First-principles data

Formula; Space group; Theory; Remark; Result
tetragonal BiSrRb; P4/nmm, No. 129; DFT (PBEsol); -; lowest optical phonon frequency at Γ (imaginary shown as negative) 30.52 cm-1
hexagonal Co6LiP4; P-6m2, No. 187; r2SCAN meta-GGA; metallic, and in good metals electrons carry most of the heat; "electronic thermal conductivity LσT at 300 K (Wiedemann–Franz) 12 W m-1 K-1; K/G 1.89; speed of sound (longitudinal) 7.33 km/s; shear wave velocity 4.08 km/s; average sound velocity 4.55 km/s; Debye temperature TD 609 K; κL,min 1.7 W m-1 K-1"